DFT results

1. GeTeSe (No. 12): r2SCAN+rVV10 (remark: elastically unstable) stiffness coefficient c46 2.2 GPa
2. RbFeF₄ (No. 57): r2SCAN+U maximum spin moment within an atomic sphere 4.01 μB, energy difference E_non-AM − EAM between the most stable non-altermagnetic and altermagnetic orders -0.2 meV per magnetic atom
3. Cu₂ZnSnSeS₃ (No. 1), aluminum-for-zinc substitution: r2SCAN with HSE06 band edges donor level (0/+) above Ev 1.14 eV, donor level (0/+) below Ec 0.01 eV
4. Mg₅Ag₄Zn₂ (No. 2): r²SCAN L* value 88, CIELAB a* -1, CIE b* -5, C* value in CIELAB color space 5
5. Gd₂Mn₃Cu₉P₇ (No. 174): r²SCAN solar energy absorption of an opaque layer 51 %, daylight transmittance of a 10 nm film 23 %, spectral width of the indefinite-permittivity range 0.00 eV, avg. Im ε_inter for λ from 800 to 2500 nm 17
6. Ca₃BN₃ (No. 176): r2SCAN shifted to the HSE06 gap long-wavelength index of refraction 2.27, ε_inf 5.13, n(589 nm) 2.44, birefringence in the long-wavelength limit 0.346, birefringence value (Δn) at λ = 589 nm 0.496, direct absorption onset at α = 1 μm⁻¹ 2.56 eV
7. rhombohedral Bi₂Te₃: LDA wavenumber of the lowest-lying optical phonon at the Brillouin zone centre (negative if imaginary) 42.71 cm-1
8. BaCu2GeS4 (P3121), (10-12) surface, ending in CuS2 over Ge, from the bulk band edges: HSE06 surface ionization potential (IP) 5.48 eV
9. AlVO4 (Fd-3m): TASK electron effective mass 2.97 mₑ
10. Ga2Te3 (I41md), electrons: r2SCAN + SOC (remark: The undoped crystal's own electrons and holes change the coefficient by 10 μV/K or more up to 10¹⁸ per cm³ at 900 K, and the second set's often at heavier doping and lower temperature too. Those values hang on the gap, and on giving electrons and holes the same relaxation time. r2SCAN usually makes a gap too narrow. HSE06 gives these bands a gap of 1.41 eV) thermoelectric power (TEP) at 900 K with doping of 1e+18 per cubic centimetre -635 μV/K, thermoelectric power (TEP) at 900 K with doping of 1e+19 per cubic centimetre -469 μV/K, thermoelectric power (TEP) at 900 K with doping of 1e+20 per cubic centimetre -276 μV/K, thermoelectric power (TEP) at 900 K with doping of 1e+21 per cubic centimetre -101 μV/K
11. KLiB2O4 (I-4): PBEsol directionally averaged hole effective mass (harmonic mean) 2.103 mₑ, highest phonon frequency at q = 0 for the cell used in the calculation 966.3 cm-1
12. AuAsS (No. 29), fluorine-for-sulfur substitution, in the growth that favours it most: r2SCAN+rVV10 with HSE06 band edges E_form (EF at midgap) 1.87 eV
13. MgMnB₂O₅ (No. 2): r2SCAN+U energy above the hull (EAH) 0.0 meV atom⁻¹, density 3.35 g/cc
14. Ba₂YScS₅ (No. 36), conduction electrons: HSE06 + SOC thermoelectric power (TEP) at 600 K with doping of 1e+18 per cubic centimetre -514 μV/K, thermoelectric power (TEP) at 600 K with doping of 1e+19 per cubic centimetre -318 μV/K, thermoelectric power (TEP) at 600 K with doping of 1e+20 per cubic centimetre -142 μV/K
15. BaYPd4In2 (P-6m2): r²SCAN spectral width of the indefinite-permittivity range 0.00 eV, avg. Im ε_inter for λ from 800 to 2500 nm 26
16. CaPd₈Pt₄ (No. 139): r²SCAN ωp 3.75 eV, rms band velocity at the Fermi level 2.80 ×10⁵ m/s, bulk resistivity × electron mean free path 11.3 ×10⁻¹⁶ Ω m², min. plasma freq. 3.26 eV, max. plasma freq. 4.57 eV, resistivity scaling figure of merit ρλ for the best axis 7.74 ×10⁻¹⁶ Ω m²